r2SCAN gives LaMgB3O7 in Cmme a cell volume V of 438.7 Å³ and a number of atoms in the cell of 48.